First-principles data

We ran HSEsol on Cd4LaY (F-43m, No. 216) (at the lattice parameters of Mg4LaY) and found that its density of states within about 0.2 eV of the Fermi level is 0.639 states/eV per atom.
When K2HfRuO6 (Fm-3m, No. 225) (at the lattice parameters of K2NbRuO6) is calculated with SCAN, the density of states within about 0.2 eV of the Fermi level is 0.487 states/eV per atom.
We ran optB88-vdW on hexagonal W2N3 (pressure: 6 GPa) and found that its density of states within about 0.2 eV of the Fermi level is 0.389 states/eV per atom.
When SrPdSb (P-6m2, No. 187) is calculated with SCAN, the density of states within about 0.2 eV of the Fermi level is 0.496 states/eV per atom and the mean Fermi velocity is 6.179 10⁵ m/s.
When CdMoN2 (P63mc, No. 186) is calculated with PBEsol, the density of states within about 0.2 eV of the Fermi level is 0.155 states/eV per atom.
When Hf2NbTiN2 (Amm2, No. 38) is calculated with r2SCAN, the density of states within about 0.2 eV of the Fermi level is 0.405 states/eV per atom, the Drude plasma energy (mean over directions) is 3.785 eV and the resistivity times mean free path, ρλ (mean over directions) is 15.48 10⁻¹⁶ Ω m².
When SrAuIn2Ge (I4mm) (+1% uniaxial strain along [110]) is calculated with rVV10, the density of states within about 0.2 eV of the Fermi level is 0.293 states/eV per atom, the energy relative to the unstrained cell is 0.435 meV/atom and the uniaxial stress, positive in tension is 0.581 GPa.
When Na3SbTe4 (C2/m, No. 12) (at the lattice parameters of Ag3SbTe4) is calculated with HSE06, the density of states within about 0.2 eV of the Fermi level is 0.539 states/eV per atom.
When WC-type ZrSe is calculated with TM, the density of states within about 0.2 eV of the Fermi level is 0.103 states/eV per atom.
We ran r2SCAN on BaCrS2 (P4/nmm, No. 129) (-1.5% biaxial strain parallel to (001)) and found that its density of states within about 0.2 eV of the Fermi level is 0.104 states/eV per atom, its spin polarisation near the Fermi level is 100 % and its largest spin moment on one atom is 3.292 μB.
When MoFe5 (P-62m, No. 189) is calculated with optB88-vdW, the density of states within about 0.2 eV of the Fermi level is 1.155 states/eV per atom, the spin polarisation near the Fermi level is -3.52 % and the largest spin moment on one atom is 0.417 μB.
When Si4CGe3 (Amm2, No. 38) (pressure: 9 GPa) is calculated with AM05, the density of states within about 0.2 eV of the Fermi level is 0.082 states/eV per atom.
We ran WC on NbZn2Al (P4/mmm, No. 123) and found that its density of states within about 0.2 eV of the Fermi level is 0.237 states/eV per atom and its mean Fermi velocity is 6.603 10⁵ m/s.
We ran r2SCAN+SOC on HfTi3C2 (Pm) and found that its density of states within about 0.2 eV of the Fermi level is 0.628 states/eV per atom.
When Ca2Pt2Al (Immm, No. 71) (+1.5% uniaxial deformation along [001]) is calculated with WC, the density of states within about 0.2 eV of the Fermi level is 0.417 states/eV per atom.
We ran SCAN+rVV10 on Pt2NiGa (P4/mmm) and found that its density of states within about 0.2 eV of the Fermi level is 0.400 states/eV per atom, its mean Fermi velocity is 3.661 10⁵ m/s, its spin polarisation near the Fermi level is -49.41 % and its largest spin moment on one atom is 0.762 μB.
When Au2NiSn (R3m, No. 160) (under +3.6% shear between [1-100] and [0001]) is calculated with r2SCAN+SOC, the density of states within about 0.2 eV of the Fermi level is 0.529 states/eV per atom and the mean Fermi velocity is 6.369 10⁵ m/s.
When Rh3PtCu4 (P2/m, No. 10) is calculated with BLYP, the density of states within about 0.2 eV of the Fermi level is 0.872 states/eV per atom.
When Sc2NbB6 (P6/mmm, No. 191) (under +3.6% shear between [11-20] and [1-100]) is calculated with r2SCAN, the density of states within about 0.2 eV of the Fermi level is 0.176 states/eV per atom, the energy relative to the unstrained cell is 10.33 meV/atom and the shear stress is 9.592 GPa.
When Zr4N3 (Cmmm, No. 65) is calculated with OFR2, the density of states within about 0.2 eV of the Fermi level is 0.409 states/eV per atom.
When the (101) surface of Mg3Au2In (P4/mmm) (12.5 Å film) is calculated with PBEsol, the density of states within about 0.2 eV of the Fermi level is 0.350 states/eV per atom.
When L12 VPd3 (+1% (001) biaxial strain, out-of-plane dimension fixed) is calculated with rSCAN (remark: doubtful: the cells may be in different spin or electronic states, so their differences needn't come from the stated change), the density of states within about 0.2 eV of the Fermi level is 1.243 states/eV per atom, the mean Fermi velocity is 2.308 10⁵ m/s, the spin polarisation near the Fermi level is 77.53 % and the largest spin moment on one atom is 1.718 μB.
We ran r2SCAN on Sc4RhCu2Pb (R-3m) (on the lattice of Sc4RhCu2Ga) and found that its density of states within about 0.2 eV of the Fermi level is 0.665 states/eV per atom.
When the (100) LaNiAgSi2 surface (P4/nmm, No. 129) (t_film = 4.2 Å) is calculated with PBEsol (remark: doubtful), the density of states within about 0.2 eV of the Fermi level is 0.502 states/eV per atom.
We ran TM on the (0001) NiSn3 surface (P63/m, No. 176) (t_film = 5.9 Å) (remark: doubtful) and found that its density of states within about 0.2 eV of the Fermi level is 0.577 states/eV per atom.
When Ge3S2Te4 (P3m1, No. 156) (+0.5% biaxial strain parallel to (0001)) is calculated with rev-vdW-DF2, the density of states within about 0.2 eV of the Fermi level is 0.758 states/eV per atom, the energy relative to the unstrained cell is 0.451 meV/atom and the mean in-plane stress, positive in tension is 0.494 GPa.
We ran BLYP on Rh3Al5 (Fmm2) and found that its density of states within about 0.2 eV of the Fermi level is 0.397 states/eV per atom.
We ran r2SCAN on TiVGe2Si2 (F222) (on the lattice of TiNbGe2Si2) and found that its density of states within about 0.2 eV of the Fermi level is 0.378 states/eV per atom, its Drude plasma energy (mean over directions) is 3.701 eV and its resistivity times mean free path, ρλ (mean over directions) is 19.95 10⁻¹⁶ Ω m².
When Zr3MnO (Pm-3m) (-3% uniaxial strain along [110], other dimensions held) is calculated with PBEsol, the density of states within about 0.2 eV of the Fermi level is 0.838 states/eV per atom, the spin polarisation near the Fermi level is -16.08 %, the largest spin moment on one atom is 3.268 μB, the energy relative to the unstrained cell is 10.93 meV/atom and the uniaxial stress, positive in tension is -7.020 GPa.
When the (11-20) Ta2TiSiC4 surface (P3m1, No. 156) (t_film = 8.2 Å) is calculated with HISS, the density of states within about 0.2 eV of the Fermi level is 0.216 states/eV per atom.
We ran LDA on MgAg2Zn (Fm-3m) and found that its density of states within about 0.2 eV of the Fermi level is 0.250 states/eV per atom, its mean Fermi velocity is 13.67 10⁵ m/s, its shear modulus (Hill average) is 29.85 GPa, its Young's modulus (Hill average) is 81.78 GPa, its elastic constant C11 is 115.9 GPa and its elastic constant C12 is 99.32 GPa.
We ran r2SCAN on TaWS3Te (P3m1, No. 156) (+3% uniaxial deformation along [1-100]) and found that its density of states within about 0.2 eV of the Fermi level is 0.430 states/eV per atom.